First-principles data

Task: estimate the TPSS result for MgO.
Answer: unit cell volume (8 atoms) 75.66 Å³